Calculated properties

* BiCrSe3 (space group P21/m), at 300 K: r2SCAN+rVV10 lattice thermal conductivity (a) 5.5 W/(m K), lattice thermal conductivity (b) 7.1 W/(m K), lattice thermal conductivity (c) 0.99 W/(m K)
* SrLaNiRuO6 (space group Pc), at 300 K: r2SCAN+U lattice thermal conductivity 4.0 W/(m K), isotopically pure lattice thermal conductivity 4.0 W/(m K), lattice thermal conductivity in 100 nm grains 2.6 W/(m K), lattice thermal diffusivity 1.4 mm²/s, isochoric heat capacity 2.74 MJ/(m³ K), heat capacity weighted anharmonic linewidth percent of frequency 2.4
* Ca2MgMnSe4 (space group P2/m), at 600 K: DFT (r2SCAN) lattice thermal conductivity 1.7 W/(m K), isotopically pure lattice thermal conductivity 1.7 W/(m K), lattice thermal conductivity in 100 nm grains 1.4 W/(m K), lattice thermal diffusivity 0.95 mm²/s, isochoric heat capacity 1.77 MJ/(m³ K), heat capacity weighted anharmonic linewidth percent of frequency 6.3
* MgZnV4O10 (space group Amm2), at 600 K: r2SCAN+U lattice thermal conductivity 2.3 W/(m K), isotopically pure lattice thermal conductivity 2.3 W/(m K), lattice thermal conductivity in 100 nm grains 2.1 W/(m K), lattice thermal diffusivity 0.77 mm²/s, isochoric heat capacity 2.97 MJ/(m³ K), heat capacity weighted anharmonic linewidth percent of frequency 7.4
* CsEuSiS4 (space group P212121), at 600 K: r2SCAN+rVV10 lattice thermal conductivity (a) 0.50 W/(m K), lattice thermal conductivity (b) 0.68 W/(m K), lattice thermal conductivity (c) 0.32 W/(m K)
* BiMgRuO6 (space group P-31c), at 600 K: DFT (r2SCAN) lattice thermal conductivity 2.3 W/(m K), isotopically pure lattice thermal conductivity 2.3 W/(m K), lattice thermal conductivity in 100 nm grains 1.9 W/(m K), lattice thermal diffusivity 0.70 mm²/s, isochoric heat capacity 3.24 MJ/(m³ K), heat capacity weighted anharmonic linewidth percent of frequency 5.5
* AlSiS (space group R-3m), at 600 K: r2SCAN+rVV10 lattice thermal conductivity 13 W/(m K), isotopically pure lattice thermal conductivity 13 W/(m K), lattice thermal conductivity in 100 nm grains 8.5 W/(m K), lattice thermal diffusivity 6.9 mm²/s, isochoric heat capacity 1.84 MJ/(m³ K), heat capacity weighted anharmonic linewidth percent of frequency 1.3
* LaCo3O6 (space group C2/m), at 600 K: r2SCAN+U lattice thermal conductivity (a) 21 W/(m K), lattice thermal conductivity (b) 17 W/(m K), lattice thermal conductivity (c) 6.5 W/(m K)
* CaSnS3 (space group R-3), at 300 K: DFT (r2SCAN) lattice thermal conductivity (a) 3.9 W/(m K), lattice thermal conductivity (b) 3.9 W/(m K), lattice thermal conductivity (c) 3.4 W/(m K)
* Mg2RhIrO6 (space group R3), at 600 K: DFT (r2SCAN) lattice thermal conductivity 5.1 W/(m K), isotopically pure lattice thermal conductivity 5.1 W/(m K), lattice thermal conductivity in 100 nm grains 3.7 W/(m K), lattice thermal diffusivity 1.4 mm²/s, isochoric heat capacity 3.69 MJ/(m³ K), heat capacity weighted anharmonic linewidth percent of frequency 3.1
* Ca3Ga2N4 (space group C2/c), at 300 K: DFT (r2SCAN) lattice thermal conductivity 4.7 W/(m K), isotopically pure lattice thermal conductivity 4.8 W/(m K), lattice thermal conductivity in 100 nm grains 3.4 W/(m K), lattice thermal diffusivity 1.9 mm²/s, isochoric heat capacity 2.44 MJ/(m³ K), heat capacity weighted anharmonic linewidth percent of frequency 2.3
* Sr6FeIr2O12 (space group C2/m), at 300 K: r2SCAN+U (remark: metallic, and in good metals electrons carry most of the heat; the lattice part leaves out scattering by electrons, so may be too high) lattice thermal conductivity 2.8 W/(m K), isotopically pure lattice thermal conductivity 2.8 W/(m K), lattice thermal conductivity in 100 nm grains 2.2 W/(m K), lattice thermal diffusivity 1.1 mm²/s, isochoric heat capacity 2.51 MJ/(m³ K), heat capacity weighted anharmonic linewidth percent of frequency 3.6
* LiCaBi (space group Pnma), at 600 K: r2SCAN+rVV10 lattice thermal conductivity 1.5 W/(m K), isotopically pure lattice thermal conductivity 1.5 W/(m K), lattice thermal conductivity in 100 nm grains 1.2 W/(m K), lattice thermal diffusivity 0.95 mm²/s, isochoric heat capacity 1.59 MJ/(m³ K), heat capacity weighted anharmonic linewidth percent of frequency 3.9
* Cd2Sn2Sb3P (space group C2), at 600 K: r2SCAN+rVV10 lattice thermal conductivity (a) 2.0 W/(m K), lattice thermal conductivity (b) 2.0 W/(m K), lattice thermal conductivity (c) 1.9 W/(m K)
* CdGaPS (space group R3m), at 300 K: DFT (r2SCAN) lattice thermal conductivity (a) 20 W/(m K), lattice thermal conductivity (b) 20 W/(m K), lattice thermal conductivity (c) 16 W/(m K)
* Cu(O2)F (space group C2221), at 600 K: r2SCAN+rVV10 lattice thermal conductivity (a) 7.5 W/(m K), lattice thermal conductivity (b) 1.4 W/(m K), lattice thermal conductivity (c) 4.0 W/(m K)